Task: estimate the PBEsol result for YCu2Te3 in C2/m.
Answer: mean surface energy of the equilibrium shape 0.32 J/m², share of the equilibrium shape on its main form of face 30 %, flatness of the equilibrium shape 1.36, elongation of the equilibrium shape 1.41, sphericity of the equilibrium shape 0.87 and formation energy of a 5 nm particle -0.507 eV per atom

Task: estimate the r²SCAN result for Hf₆O₁₁F₂ in P-1.
Answer: mean surface energy of the equilibrium shape 0.52 J/m², share of the equilibrium shape on its main form of face 74 %, flatness of the equilibrium shape 5.41, elongation of the equilibrium shape 1.15, sphericity of the equilibrium shape 0.56 and formation energy of a 5 nm particle -3.709 eV per atom